Calculated properties

crystal	symmetry	functional	remark	total spin moment [μB/formula unit]
Sr2Hf(CN2)4	Pmna	DFT-PBEsol	-	0.00
Eu2PBr	R-3m, no. 166	PBEsol+SOC	-	13.79
BaBe12Zn	Fm-3c, no. 226	DFT (r2SCAN)	-	0.00
Hf5N2	C2/c, no. 15	DFT (r2SCAN)	-	0.00
AgCdVO4	P1, no. 1	DFT (r2SCAN)	-	0.00
Pt3Cu4	R-3	DFT (r2SCAN)	-	0.00
Gd2Rh3Al	R-3m, no. 166	M06-SX	another spin order may be lower	14.29
La4Ga3FeO12	P-1, no. 2	B1WC	other calculations of this phase find no net moment	5.0
Fe6PdPt	P4/mmm	DFT-PBEsol	another spin order may be lower	16.55
Mn3Si	Pm-3m, no. 221	DFT (LDA)	-	4.48
Cs2HgAsBr6	Fm-3m	r²SCAN+rVV10	-	0.00
LiMnVF6	P321, no. 150	PBE+U	-	3.00